First-principles data

At the Boltzmann equation in r2SCAN+rVV10 level, InSnBr3 in #161 shows a r2SCAN BTE mode-averaged phonon linewidth normalized by frequency at room temperature of 48.37 %.